{"compound": "Mg2SnSiP4", "space_group": "No. 82", "system": "mobile electrons", "method": "r2SCAN + spin-orbit coupling", "maximum power factor divided by relaxation time at 300 K with a Seebeck coefficient magnitude of at least 100 μV/K [×10¹⁰ W/(m K² s)]": 7.7, "maximum power factor divided by relaxation time at 600 K with a Seebeck coefficient magnitude of at least 100 μV/K [×10¹⁰ W/(m K² s)]": 28}
{"compound": "Sr3P3N7", "space_group": "P2/c", "system": "holes", "method": "r2SCAN + spin-orbit coupling", "peak relaxation-time-normalized power factor at 300 K [×10¹⁰ W/(m K² s)]": 14, "peak relaxation-time-normalized power factor at 600 K [×10¹⁰ W/(m K² s)]": 25, "peak relaxation-time-normalized power factor at 900 K [×10¹⁰ W/(m K² s)]": 31}
{"compound": "Ca7H12Cl2", "space_group": "No. 174", "system": "mobile electrons", "method": "r2SCAN + spin-orbit coupling", "peak relaxation-time-normalized power factor at 300 K [×10¹⁰ W/(m K² s)]": 14, "peak relaxation-time-normalized power factor at 600 K [×10¹⁰ W/(m K² s)]": 27, "peak relaxation-time-normalized power factor at 900 K [×10¹⁰ W/(m K² s)]": 32}
{"compound": "Fe2P-type Pd2Si", "system": "hole carriers", "method": "r2SCAN + spin-orbit coupling", "remark": "The undoped crystal's own electrons and holes change the coefficient by 10 μV/K or more up to 10²¹ per cm³ at 300 K, up to 10²¹ at 600 K and up to 10²¹ at 900 K, and the second set's often at heavier doping and lower temperature too. Those values hang on the overlap, and on giving electrons and holes the same relaxation time. HSE06 gives these bands no gap", "peak relaxation-time-normalized power factor at 300 K [×10¹⁰ W/(m K² s)]": 1.1, "peak relaxation-time-normalized power factor at 600 K [×10¹⁰ W/(m K² s)]": 4.5, "peak relaxation-time-normalized power factor at 900 K [×10¹⁰ W/(m K² s)]": 9.5}
{"compound": "Heusler LiAg2In", "space_group": "Fm-3m", "system": "holes", "method": "r2SCAN + spin-orbit coupling", "remark": "The undoped crystal's own electrons and holes change the coefficient by 10 μV/K or more up to 10²¹ per cm³ at 300 K, up to 10²¹ at 600 K and up to 10²¹ at 900 K, and the second set's often at heavier doping and lower temperature too. Those values hang on the overlap, and on giving electrons and holes the same relaxation time. r2SCAN can close a real gap", "peak relaxation-time-normalized power factor at 300 K [×10¹⁰ W/(m K² s)]": 0.0059, "peak relaxation-time-normalized power factor at 600 K [×10¹⁰ W/(m K² s)]": 0.022, "peak relaxation-time-normalized power factor at 900 K [×10¹⁰ W/(m K² s)]": 0.051}
{"compound": "LiErGe", "space_group": "No. 189", "system": "mobile electrons", "method": "r2SCAN + spin-orbit coupling", "remark": "The undoped crystal's own electrons and holes change the coefficient by 10 μV/K or more up to 10²⁰ per cm³ at 300 K, up to 10²⁰ at 600 K and up to 10²⁰ at 900 K, and the second set's often at heavier doping and lower temperature too. Those values hang on the overlap, and on giving electrons and holes the same relaxation time. r2SCAN can close a real gap. In the DFT code and without spin-orbit coupling, HSE06 gives these bands no gap", "peak relaxation-time-normalized power factor at 300 K [×10¹⁰ W/(m K² s)]": 4.0, "peak relaxation-time-normalized power factor at 600 K [×10¹⁰ W/(m K² s)]": 10, "peak relaxation-time-normalized power factor at 900 K [×10¹⁰ W/(m K² s)]": 15}
{"compound": "CaSnN2", "space_group": "R-3m", "system": "electrons", "method": "HSE06 + spin-orbit coupling", "peak relaxation-time-normalized power factor at 300 K [×10¹⁰ W/(m K² s)]": 1.8, "peak relaxation-time-normalized power factor at 600 K [×10¹⁰ W/(m K² s)]": 5.0, "peak relaxation-time-normalized power factor at 900 K [×10¹⁰ W/(m K² s)]": 8.9}
{"compound": "Ga2SbS4", "space_group": "No. 126", "system": "mobile electrons", "method": "r2SCAN + spin-orbit coupling", "peak relaxation-time-normalized power factor at 300 K [×10¹⁰ W/(m K² s)]": 7.1, "peak relaxation-time-normalized power factor at 600 K [×10¹⁰ W/(m K² s)]": 8.5, "peak relaxation-time-normalized power factor at 900 K [×10¹⁰ W/(m K² s)]": 8.2}
{"compound": "Ba3Zr2S7", "space_group": "No. 139", "system": "mobile electrons", "method": "r2SCAN + spin-orbit coupling", "remark": "The undoped crystal's own electrons and holes change the coefficient by 10 μV/K or more up to 10¹⁸ per cm³ at 900 K, and the second set's often at heavier doping and lower temperature too. Those values hang on the gap, and on giving electrons and holes the same relaxation time. r2SCAN usually makes a gap too narrow. HSE06 gives these bands a gap of 1.24 eV", "peak relaxation-time-normalized power factor at 300 K [×10¹⁰ W/(m K² s)]": 6.7, "peak relaxation-time-normalized power factor at 600 K [×10¹⁰ W/(m K² s)]": 16, "peak relaxation-time-normalized power factor at 900 K [×10¹⁰ W/(m K² s)]": 24}
{"compound": "Si2Se", "space_group": "No. 63", "system": "hole carriers", "method": "HSE06 + spin-orbit coupling", "peak relaxation-time-normalized power factor at 300 K [×10¹⁰ W/(m K² s)]": 4.6, "peak relaxation-time-normalized power factor at 600 K [×10¹⁰ W/(m K² s)]": 12, "peak relaxation-time-normalized power factor at 900 K [×10¹⁰ W/(m K² s)]": 20}
{"compound": "SrGa4O7", "space_group": "No. 15", "system": "mobile electrons", "method": "HSE06 + spin-orbit coupling", "peak relaxation-time-normalized power factor at 300 K [×10¹⁰ W/(m K² s)]": 2.5, "peak relaxation-time-normalized power factor at 600 K [×10¹⁰ W/(m K² s)]": 7.0, "peak relaxation-time-normalized power factor at 900 K [×10¹⁰ W/(m K² s)]": 13}
{"compound": "PbTi3O7", "space_group": "P21/m", "system": "electrons", "method": "r2SCAN + spin-orbit coupling", "peak relaxation-time-normalized power factor at 300 K [×10¹⁰ W/(m K² s)]": 12, "peak relaxation-time-normalized power factor at 600 K [×10¹⁰ W/(m K² s)]": 18, "peak relaxation-time-normalized power factor at 900 K [×10¹⁰ W/(m K² s)]": 21}
{"compound": "Ba3Sr2CaTe6", "space_group": "No. 12", "system": "hole carriers", "method": "HSE06 + spin-orbit coupling", "peak relaxation-time-normalized power factor at 300 K [×10¹⁰ W/(m K² s)]": 5.6, "peak relaxation-time-normalized power factor at 600 K [×10¹⁰ W/(m K² s)]": 15, "peak relaxation-time-normalized power factor at 900 K [×10¹⁰ W/(m K² s)]": 25}
{"compound": "HgZnSe2", "space_group": "No. 8", "system": "mobile electrons", "method": "r2SCAN + spin-orbit coupling", "remark": "The undoped crystal's own electrons and holes change the coefficient by 10 μV/K or more up to 10¹⁸ per cm³ at 900 K, and the second set's often at heavier doping and lower temperature too. Those values hang on the gap, and on giving electrons and holes the same relaxation time. r2SCAN usually makes a gap too narrow. HSE06 gives these bands a gap of 0.84 eV", "peak relaxation-time-normalized power factor at 300 K [×10¹⁰ W/(m K² s)]": 0.81, "peak relaxation-time-normalized power factor at 600 K [×10¹⁰ W/(m K² s)]": 2.3, "peak relaxation-time-normalized power factor at 900 K [×10¹⁰ W/(m K² s)]": 4.4}
{"compound": "Y2Ag2Te3Se", "space_group": "Cm", "system": "electrons", "method": "r2SCAN + spin-orbit coupling", "remark": "The undoped crystal's own electrons and holes change the coefficient by 10 μV/K or more up to 10¹⁸ per cm³ at 900 K, and the second set's often at heavier doping and lower temperature too. Those values hang on the gap, and on giving electrons and holes the same relaxation time. r2SCAN usually makes a gap too narrow. HSE06 gives these bands a gap of 1.23 eV", "peak relaxation-time-normalized power factor at 300 K [×10¹⁰ W/(m K² s)]": 6.2, "peak relaxation-time-normalized power factor at 600 K [×10¹⁰ W/(m K² s)]": 21, "peak relaxation-time-normalized power factor at 900 K [×10¹⁰ W/(m K² s)]": 42}
{"compound": "skutterudite CoAs3", "system": "hole carriers", "method": "r2SCAN + spin-orbit coupling", "remark": "The undoped crystal's own electrons and holes change the coefficient by 10 μV/K or more up to 10¹⁹ per cm³ at 600 K and up to 10¹⁹ at 900 K, and the second set's often at heavier doping and lower temperature too. Those values hang on the gap, and on giving electrons and holes the same relaxation time. r2SCAN usually makes a gap too narrow. HSE06 gives these bands a gap of 0.58 eV", "peak relaxation-time-normalized power factor at 300 K [×10¹⁰ W/(m K² s)]": 0.87, "peak relaxation-time-normalized power factor at 600 K [×10¹⁰ W/(m K² s)]": 2.9, "peak relaxation-time-normalized power factor at 900 K [×10¹⁰ W/(m K² s)]": 5.7}
{"compound": "α-SrCN2", "system": "hole carriers", "method": "r2SCAN + spin-orbit coupling", "peak relaxation-time-normalized power factor at 300 K [×10¹⁰ W/(m K² s)]": 14, "peak relaxation-time-normalized power factor at 600 K [×10¹⁰ W/(m K² s)]": 42, "peak relaxation-time-normalized power factor at 900 K [×10¹⁰ W/(m K² s)]": 59}
{"compound": "ScGaF6", "space_group": "No. 225", "system": "hole carriers", "method": "HSE06 + spin-orbit coupling", "peak relaxation-time-normalized power factor at 300 K [×10¹⁰ W/(m K² s)]": 37, "peak relaxation-time-normalized power factor at 600 K [×10¹⁰ W/(m K² s)]": 52, "peak relaxation-time-normalized power factor at 900 K [×10¹⁰ W/(m K² s)]": 57}
{"compound": "tetragonal perovskite SrTaO2N", "system": "mobile electrons", "method": "r2SCAN + spin-orbit coupling", "remark": "The undoped crystal's own electrons and holes change the coefficient by 10 μV/K or more up to 10¹⁸ per cm³ at 900 K, and the second set's often at heavier doping and lower temperature too. Those values hang on the gap, and on giving electrons and holes the same relaxation time. r2SCAN usually makes a gap too narrow. HSE06 gives these bands a gap of 1.94 eV", "maximum power factor divided by relaxation time at 300 K with a Seebeck coefficient magnitude of at least 100 μV/K [×10¹⁰ W/(m K² s)]": 23}
{"compound": "Ga4BiAs3", "space_group": "No. 38", "system": "hole carriers", "method": "r2SCAN + spin-orbit coupling", "remark": "The undoped crystal's own electrons and holes change the coefficient by 10 μV/K or more up to 10¹⁹ per cm³ at 300 K, up to 10²⁰ at 600 K and up to 10²⁰ at 900 K, and the second set's often at heavier doping and lower temperature too. Those values, of which some even have their sign reversed, hang on the overlap, and on giving electrons and holes the same relaxation time. r2SCAN can close a real gap. HSE06 gives these bands a gap of 0.04 eV", "maximum power factor divided by relaxation time at 300 K with a Seebeck coefficient magnitude of at least 100 μV/K [×10¹⁰ W/(m K² s)]": 5.2, "maximum power factor divided by relaxation time at 600 K with a Seebeck coefficient magnitude of at least 100 μV/K [×10¹⁰ W/(m K² s)]": 9.3}
{"compound": "LaSbO4", "space_group": "No. 14", "system": "mobile electrons", "method": "r2SCAN + spin-orbit coupling", "peak relaxation-time-normalized power factor at 300 K [×10¹⁰ W/(m K² s)]": 3.0, "peak relaxation-time-normalized power factor at 600 K [×10¹⁰ W/(m K² s)]": 8.0, "peak relaxation-time-normalized power factor at 900 K [×10¹⁰ W/(m K² s)]": 13}
{"compound": "monazite-type LaAsO4", "space_group": "No. 14", "system": "hole carriers", "method": "HSE06 + spin-orbit coupling", "peak relaxation-time-normalized power factor at 300 K [×10¹⁰ W/(m K² s)]": 6.2, "peak relaxation-time-normalized power factor at 600 K [×10¹⁰ W/(m K² s)]": 10, "peak relaxation-time-normalized power factor at 900 K [×10¹⁰ W/(m K² s)]": 13}
{"compound": "CaTiS3", "space_group": "Pnma", "system": "holes", "method": "HSE06 + spin-orbit coupling", "peak relaxation-time-normalized power factor at 300 K [×10¹⁰ W/(m K² s)]": 5.9, "peak relaxation-time-normalized power factor at 600 K [×10¹⁰ W/(m K² s)]": 22, "peak relaxation-time-normalized power factor at 900 K [×10¹⁰ W/(m K² s)]": 39}
{"compound": "kesterite Ag2ZnGeS4", "system": "mobile electrons", "method": "r2SCAN + spin-orbit coupling", "maximum power factor divided by relaxation time at 900 K with a Seebeck coefficient magnitude of at least 100 μV/K [×10¹⁰ W/(m K² s)]": 8.4}